{"formula": "Y2InSi2", "sg": "P4/mbm", "xc": "r²SCAN", "intensity reflection coefficient at 450 nm [%]": 54, "intensity reflection coefficient at 550 nm [%]": 51, "intensity reflection coefficient at 633 nm [%]": 54, "intensity reflection coefficient at 650 nm [%]": 54}
{"formula": "AuPSe", "sg": "Pca21", "xc": "r2SCAN+rVV10", "shear modulus [GPa]": 23.1, "Young's modulus E [GPa]": 59.6, "negative ratio of transverse to axial strain": 0.29, "density [g cm⁻³]": 7.70, "bulk modulus [GPa]": 34.4, "universal elastic anisotropy (AU)": 7.2}
{"formula": "KLi2NiO2", "sg": "I4/mmm", "xc": "PET-OMat-S (machine-learned potential)", "atomic volume [Å³ per atom]": 13.3}
{"formula": "Na2SrGdF8", "sg": "I-4m2", "xc": "r²SCAN", "atomic volume [Å³ per atom]": 14.2}
{"formula": "BaLaAgS3", "sg": "Pnma", "xc": "r2SCAN+rVV10 shifted to the HSE06 gap", "refractive index na at 589 nm": 2.66, "index of refraction for b-polarized light (589 nm)": 2.67, "c-axis refractive index at 589 nm": 2.66}
{"formula": "Y2WCrC3", "sg": "Cm", "xc": "r²SCAN", "plasma frequency ωp [eV]": 2.51, "root-mean-square Fermi velocity [×10⁵ m/s]": 2.81, "λ × ρ0 [×10⁻¹⁶ Ω m²]": 24.3, "smallest principal plasma frequency [eV]": 1.58, "ħω_p (max) [eV]": 3.16, "resistivity × MFP along the best axis [×10⁻¹⁶ Ω m²]": 16.7}
{"formula": "YPdSi", "sg": "Pmmn", "xc": "r²SCAN", "remark": "metallic, and in good metals electrons carry most of the heat", "bulk-to-shear modulus ratio": 2.03, "longitudinal wave velocity [km s⁻¹]": 5.45, "shear wave velocity [km s⁻¹]": 2.97, "vm [km s⁻¹]": 3.31, "Debye temperature [K]": 371, "minimum lattice thermal conductivity [W/m·K]": 0.90}
{"formula": "Co2Sc3B2N3", "sg": "I4/mmm", "xc": "r²SCAN", "mean Bader charge on cobalt atoms [e]": -0.17, "mean Bader charge on scandium atoms [e]": 1.86, "mean Bader charge on boron atoms [e]": 0.40, "mean Bader charge on nitrogen atoms [e]": -2.02}
{"formula": "CaY2As2", "sg": "P4/mbm", "xc": "r²SCAN", "bulk modulus K [GPa]": 70}
{"formula": "V2RhPd2", "sg": "I4/mmm", "xc": "vdW-DF3-opt1", "E_f [eV per atom]": -0.33}
{"formula": "Hf6Nb30C36O", "sg": "P-4m2", "case": "spin-restricted", "xc": "r²SCAN", "atomic volume [Å³ per atom]": 11.4}
{"formula": "TlP3O9", "sg": "Cc", "xc": "r²SCAN", "E_f [eV per atom]": -2.02}